Formula  Theory  Remark  Result
amorphous Dy0.7Hf0.3O1.65 on GaN  r²SCAN with hybrid band edges  a learned potential made the glass; this method failed a lab check: barrier for electrons; 4f levels left out  ΔEc (Dy0.7Hf0.3O1.65 relative to GaN) 1.445 eV
TaC (100) deposited on AlAs (110)  r²SCAN+rVV10 with HSE06 band edges  this method failed a lab check: a barrier's change between two metals on one substrate  Schottky barrier height for electrons 1.05 eV; Schottky barrier height for holes 0.93 eV
Si (110) with a PtSi overlayer, with segregated S  r²SCAN with HSE06 band edges  this method failed its lab check  Schottky barrier height for electrons 0.28 eV; Schottky barrier height for holes 0.84 eV
HfTe2/single-layer WSSe (Se side down)  r²SCAN+rVV10 with HSE06 band edges  this method failed a lab check: a barrier's change between two contacts, against spectra  Schottky barrier height for electrons 1.523 eV; Schottky barrier height for holes 0.407 eV
ScRh3 (110) deposited on AlGaN2 (100) [wurtzite (11-20)]  r²SCAN+rVV10 with HSE06 band edges  this method failed a lab check: a barrier's change between two metals on one substrate  Schottky barrier height for electrons 2.09 eV; Schottky barrier height for holes 2.30 eV
c-BN (001) with a ScRu overlayer  r²SCAN with HSE06 band edges  this method failed its lab check  Schottky barrier height for electrons 3.01 eV; Schottky barrier height for holes 2.77 eV
6H-SiC (000-1) with a ScAs overlayer  r²SCAN with HSE06 band edges  this method failed its lab check  Schottky barrier height for electrons 1.91 eV; Schottky barrier height for holes 1.00 eV
P63/mmc Zr2InN(0001) on R3m RbIO3(11-20)  r²SCAN+rVV10 with HSE06 band edges  this method failed a lab check: a barrier's change between two metals on one substrate  Schottky barrier height for electrons 1.23 eV; Schottky barrier height for holes 2.36 eV
Si (100) with a Pt2Ge overlayer  r²SCAN with HSE06 band edges  -  Schottky barrier height for electrons 0.67 eV; Schottky barrier height for holes 0.45 eV
GaN (10-10) with a V3Si overlayer  r²SCAN with HSE06 band edges  this method failed its lab check  Schottky barrier height for electrons 0.62 eV; Schottky barrier height for holes 2.53 eV
CoAl(110) on SiC(11−20) (4H structure)  r²SCAN+rVV10 with HSE06 band edges  -  Schottky barrier height for electrons 1.46 eV
TaIr3 (111) deposited on CaCd2Sb2 (0001)  r²SCAN+rVV10 with HSE06 band edges  this method failed a lab check: a barrier's change between two metals on one substrate  Schottky barrier height for electrons -0.0566 eV; Schottky barrier height for holes 0.636 eV
BAs (001) with a RhBi overlayer  r²SCAN with HSE06 band edges  this method failed its lab check  Schottky barrier height for electrons 1.47 eV; Schottky barrier height for holes 0.29 eV
FeCo (110) deposited on ZnCr2O4 (110)  r²SCAN+rVV10 with HSE06 band edges  this method failed a lab check: a barrier's change between two metals on one substrate  Schottky barrier height for electrons 2.31 eV; Schottky barrier height for holes 1.94 eV
InGaP2 (110) with a Ba overlayer  r²SCAN with HSE06 band edges  this method failed a lab check: a barrier's change between two contacts on one III–V crystal; this method failed a lab check: a barrier's change between two nitrides or other such compounds on Si or Ge  Schottky barrier height for electrons 0.561 eV; Schottky barrier height for holes 1.17 eV
WC (11-20) deposited on GdTaO4 (001)  r²SCAN+rVV10 with HSE06 band edges  this method failed a lab check: a barrier's change between two metals on one substrate; 4f levels left out  Schottky barrier height for electrons 1.20 eV; Schottky barrier height for holes 4.41 eV